DFT results

1. Ra3SiO5 (#140): r2SCAN Vzz at the Si nucleus -0.70 ×10²¹ V/m², EFG asymmetry parameter η at the Si site 0.00
2. Ca2Pt3Ga4Sn (P-4m2): r2SCAN Vzz at the Ca nucleus 1.80 ×10²¹ V/m², EFG asymmetry parameter η at the Ca site 0.15, absolute value of the nuclear quadrupole coupling constant of calcium 1.78 MHz, highest NQR transition frequency for Ca 0.380 MHz, Vzz at the Sn nucleus -10.9 ×10²¹ V/m², EFG asymmetry parameter η at the Sn site 0.00
3. PdAu (#51): r2SCAN Vzz at the Pd nucleus -0.71 ×10²¹ V/m², EFG asymmetry parameter η at the Pd site 0.84, absolute value of the nuclear quadrupole coupling constant of palladium 11.4 MHz, highest NQR transition frequency for Pd 3.09 MHz
4. Zr6BiSb (#200): r2SCAN Vzz at the Zr nucleus 6.50 ×10²¹ V/m², EFG asymmetry parameter η at the Zr site 0.13, absolute value of the nuclear quadrupole coupling constant of zirconium 27.7 MHz, highest NQR transition frequency for Zr 8.27 MHz, Vzz at the Bi nucleus 0.00 ×10²¹ V/m², Vzz at the Sb nucleus 0.00 ×10²¹ V/m²
5. Mg6PdSb2 (#189): r2SCAN Vzz at the Pd nucleus 6.28 ×10²¹ V/m², EFG asymmetry parameter η at the Pd site 0.00, absolute value of the nuclear quadrupole coupling constant of palladium 100 MHz, highest NQR transition frequency for Pd 30.1 MHz, Vzz at the Sb nucleus -4.71 ×10²¹ V/m², EFG asymmetry parameter η at the Sb site 0.00
6. inverse weberite MnFeF5·2H2O: r²SCAN+U Vzz at the Mn nucleus -2.38 ×10²¹ V/m², EFG asymmetry parameter η at the Mn site 0.73, absolute value of the nuclear quadrupole coupling constant of manganese 19.0 MHz, highest NQR transition frequency for Mn 5.25 MHz, Vzz at the Fe nucleus 3.04 ×10²¹ V/m², EFG asymmetry parameter η at the Fe site 0.17
7. La12Co6Ag (#204): r2SCAN Vzz at the La nucleus -9.06 ×10²¹ V/m², EFG asymmetry parameter η at the La site 0.31, absolute value of the nuclear quadrupole coupling constant of lanthanum 45.1 MHz, highest NQR transition frequency for La 9.58 MHz, Vzz at the Co nucleus -3.55 ×10²¹ V/m², EFG asymmetry parameter η at the Co site 0.17
8. Ag2CdSnS4 (Pmn21): r²SCAN+rVV10 Vzz at the Ag nucleus -3.40 ×10²¹ V/m², EFG asymmetry parameter η at the Ag site 0.83, Vzz at the Cd nucleus 2.00 ×10²¹ V/m², EFG asymmetry parameter η at the Cd site 0.19, Vzz at the Sn nucleus 1.20 ×10²¹ V/m², EFG asymmetry parameter η at the Sn site 0.28
9. MgZn2Sb2 (#164): r2SCAN Vzz at the Mg nucleus 0.12 ×10²¹ V/m², EFG asymmetry parameter η at the Mg site 0.00, absolute value of the nuclear quadrupole coupling constant of magnesium 0.587 MHz, highest NQR transition frequency for Mg 0.176 MHz, Vzz at the Zn nucleus 0.06 ×10²¹ V/m², EFG asymmetry parameter η at the Zn site 0.00
10. AcCoIrO6 (#149): r²SCAN+U Vzz at the Co nucleus 0.23 ×10²¹ V/m², EFG asymmetry parameter η at the Co site 0.00, absolute value of the nuclear quadrupole coupling constant of cobalt 2.33 MHz, highest NQR transition frequency for Co 0.499 MHz, Vzz at the Ac nucleus -30.8 ×10²¹ V/m², EFG asymmetry parameter η at the Ac site 0.00
11. Fr2TcCl6 (Fm-3m): r²SCAN+rVV10 Vzz at the Fr nucleus 0.086 ×10²¹ V/m², EFG asymmetry parameter η at the Fr site 0.00, Vzz at the Tc nucleus 0.00 ×10²¹ V/m², Vzz at the Cl nucleus 14.7 ×10²¹ V/m², EFG asymmetry parameter η at the Cl site 0.00, absolute value of the nuclear quadrupole coupling constant of chlorine 29.0 MHz
12. Na2Rh2GeO6 (C2/m): r2SCAN Vzz at the Na nucleus -0.74 ×10²¹ V/m², EFG asymmetry parameter η at the Na site 0.73, absolute value of the nuclear quadrupole coupling constant of sodium 1.87 MHz, highest NQR transition frequency for Na 1.01 MHz, Vzz at the Rh nucleus -1.35 ×10²¹ V/m², EFG asymmetry parameter η at the Rh site 0.80